Task: estimate the r2SCAN+D3(BJ)+SOC result for CI3F3Si (C2/m).
Answer: unit-cell volume (Z = 4) 940.9 Å³ and volume per atom 29.40 Å³

Q: What does r2SCAN give for Co3AlGe2 (P6/mmm)?
A: The conventional cell volume (Z = 1) is 80.92 Å³.

Task: estimate the r2SCAN+rVV10 result for IrNi3Pt6Al2 (P3m1).
Answer: cell volume V 166.4 Å³ and number of formula units Z 1

Task: estimate the r2SCAN result for Ta4NbMo (Amm2).
Answer: unit cell volume (Z = 2) 210.7 Å³